DFT results

Formula & Symmetry & System & Method & Mean isomer shift δ with respect to InSb [mm/s] \\
\hline
monoclinic ZrTiRh$_{2}$Sb$_{2}$ & Pm & Sb-121 Mossbauer data & DFT (r2SCAN) & 2.53 \\
tetragonal SrPtCuSb$_{2}$ & P4/nmm & Sb-121 Mossbauer data & DFT (r2SCAN) & 0.52 \\